Calculated properties

Formula; Symmetry; Theory; Remark; Result
hexagonal LaCeH2Se2; P-6m2; DFT-r2SCAN; -; total magnetic moment per atom 0.0 μ_B/atom
trigonal Ce2GeAt2; P-3m1; r²SCAN+rVV10; Five compounds that might be among its lowest competing phases went uncalculated, so the energy above the hull may be too low; energy above the ground-state hull 0.0 meV atom⁻¹
monoclinic Tl3LaY2S6; C2/m; r²SCAN+rVV10 shifted to the HSE06 gap; -; "index of refraction along a at a wavelength of 589 nm 2.72; RI at 589 nm (along b) 2.73; refractive index along c* at a wavelength of 589 nm 2.81"
monoclinic SeBr3; Cm; GLLB-SC; doubtful; average electron effective mass 2.10 mₑ